First-principles data

Formula & Space group & Theory & Mean free path of electrons at 300 K in r2SCAN [nm] \\
\hline
La-Zn-Ga compound LaZnGa$_{3}$ & I$\bar{4}$m2 & phonons alone in r2SCAN, at 300 K & 9.3 \\
Sc3PbN & Pm-3m & phonons alone in r2SCAN, at 300 K & 4.0 \\
RbIn4 & I4/mmm & phonons alone in r2SCAN, at 300 K & 9.7 \\
LaPtSi & P-6m2 & phonons alone in r2SCAN, at 300 K & 3.4 \\
Sc-Ru-In compound Sc$_{2}$RuIn & P4/mmm & phonons alone in r2SCAN, at 300 K & 14.0 \\
Ti2ZnB2 & Cmmm & phonons alone in r2SCAN, at 300 K & 13.1 \\
nickel beryllium silicide Ni$_{4}$Be$_{3}$Si$_{3}$ & P$\bar{3}$m1 & phonons alone in r2SCAN, at 300 K & 21.4 \\
magnesium niobium boride MgNb$_{2}$B$_{6}$ & P6/mmm & phonons alone in r2SCAN, at 300 K & 7.2 \\
Hf2O & P-3m1 & phonons alone in r2SCAN, at 300 K & 8.6 \\
Li2NiSi & P4/nmm & phonons alone in r2SCAN, at 300 K & 6.8 \\
lithium calcium iridium nitride Li$_{3}$Ca$_{4}$IrN$_{4}$ & Cmmm & phonons alone in r2SCAN, at 300 K & 74.0 \\
Th2Hg & I4/mcm & phonons alone in r2SCAN, at 300 K & 3.6 \\
Cl4 Lu4 N1 P1 & P$\bar{3}$m1 & phonons alone in r2SCAN, at 300 K & 7.1 \\
vanadium molybdenum phosphide VMo$_{2}$P$_{3}$ & P$\bar{6}$2m & phonons alone in r2SCAN, at 300 K & 6.6 \\
B2 LuPd & - & phonons alone in r2SCAN, at 300 K & 10.9 \\